{"compound": "Rb2Cr4O7", "space_group": "P21/m", "method": "r2SCAN meta-GGA", "remark": "the magnetic order is undecided", "max. atomic moment [Bohr magnetons]": 2.42, "μ0M [T]": 0.00, "ferromagnetic stabilization energy relative to the lowest competing magnetic order [meV per magnetic atom]": -61}
{"compound": "V3Sn", "space_group": "Cmcm", "method": "r2SCAN meta-GGA", "max. atomic moment [Bohr magnetons]": 1.34, "μ0M [T]": 0.10, "Fermi-level spin polarization magnitude [%]": 24, "ferromagnetic stabilization energy relative to the lowest competing magnetic order [meV per magnetic atom]": -41}
{"compound": "Na3VMn6Ga2As8", "space_group": "P-3m1", "method": "r2SCAN meta-GGA", "max. atomic moment [Bohr magnetons]": 3.94, "μ0M [T]": 0.00, "Fermi-level spin polarization magnitude [%]": 0.00, "ferromagnetic stabilization energy relative to the lowest competing magnetic order [meV per magnetic atom]": -254}
{"compound": "Al4V2O9", "space_group": "P-3c1", "method": "r2SCAN meta-GGA", "max. atomic moment [Bohr magnetons]": 1.52, "μ0M [T]": 0.00, "ferromagnetic stabilization energy relative to the lowest competing magnetic order [meV per magnetic atom]": -2}
{"compound": "Na3V3O8", "space_group": "C2/c", "method": "r²SCAN+U", "max. atomic moment [Bohr magnetons]": 1.46, "μ0M [T]": 0.00, "ferromagnetic stabilization energy relative to the lowest competing magnetic order [meV per magnetic atom]": -2}
{"compound": "NiBSb2", "space_group": "P-4m2", "method": "r²SCAN+rVV10", "remark": "the magnetic order is undecided", "max. atomic moment [Bohr magnetons]": 0.43, "μ0M [T]": 0.01, "Fermi-level spin polarization magnitude [%]": 0.00, "ferromagnetic stabilization energy relative to the lowest competing magnetic order [meV per magnetic atom]": 0.0}
{"compound": "Sc3PdSi3", "space_group": "Pnma", "method": "r2SCAN meta-GGA", "remark": "the magnetic order is undecided", "max. atomic moment [Bohr magnetons]": 0.06, "μ0M [T]": 0.02, "Fermi-level spin polarization magnitude [%]": 1, "ferromagnetic stabilization energy relative to the lowest competing magnetic order [meV per magnetic atom]": 1}
{"compound": "TiNbO4", "space_group": "Cmmm", "method": "r2SCAN meta-GGA", "max. atomic moment [Bohr magnetons]": 0.29, "μ0M [T]": 0.15, "Fermi-level spin polarization magnitude [%]": 72, "ferromagnetic stabilization energy relative to the lowest competing magnetic order [meV per magnetic atom]": 11}
{"compound": "TiFeCo2", "space_group": "P4/mmm", "method": "r2SCAN meta-GGA", "max. atomic moment [Bohr magnetons]": 3.15, "μ0M [T]": 1.34, "Fermi-level spin polarization magnitude [%]": 38, "ferromagnetic stabilization energy relative to the lowest competing magnetic order [meV per magnetic atom]": 32}
{"compound": "Li10Rh2H7", "space_group": "P3m1", "method": "r2SCAN meta-GGA", "remark": "the magnetic order is undecided", "max. atomic moment [Bohr magnetons]": 0.32, "μ0M [T]": 0.00, "Fermi-level spin polarization magnitude [%]": 2, "ferromagnetic stabilization energy relative to the lowest competing magnetic order [meV per magnetic atom]": -1.4}
{"compound": "Np2O2S", "space_group": "P-3m1", "method": "r2SCAN meta-GGA", "max. atomic moment [Bohr magnetons]": 3.27, "μ0M [T]": 0.00}
{"compound": "NiMnF6", "space_group": "R-3", "method": "HSE06 hybrid DFT", "max. atomic moment [Bohr magnetons]": 2.56, "μ0M [T]": 0.60, "ferromagnetic stabilization energy relative to the lowest competing magnetic order [meV per magnetic atom]": 11, "experimental value": "saturation moment per atom 0.569 μB (LiSbF6 type, 4.2 K, magnetization vs 1/H)"}
{"compound": "Ti2MoFe6", "space_group": "P63/mmc", "method": "r2SCAN meta-GGA", "max. atomic moment [Bohr magnetons]": 2.64, "μ0M [T]": 1.25, "Fermi-level spin polarization magnitude [%]": 23}
{"compound": "U2Os3Si", "space_group": "P63/mmc", "method": "r2SCAN meta-GGA", "remark": "the magnetic order is undecided", "max. atomic moment [Bohr magnetons]": 1.30, "μ0M [T]": 0.30, "Fermi-level spin polarization magnitude [%]": 32, "ferromagnetic stabilization energy relative to the lowest competing magnetic order [meV per magnetic atom]": 4}
{"compound": "V2Ru3Si", "space_group": "P-3m1", "method": "r2SCAN meta-GGA", "max. atomic moment [Bohr magnetons]": 0.70, "μ0M [T]": 0.00, "Fermi-level spin polarization magnitude [%]": 0.00, "ferromagnetic stabilization energy relative to the lowest competing magnetic order [meV per magnetic atom]": -18}
{"compound": "CuZrO3", "space_group": "P-1", "method": "r2SCAN meta-GGA", "max. atomic moment [Bohr magnetons]": 0.60, "μ0M [T]": 0.00}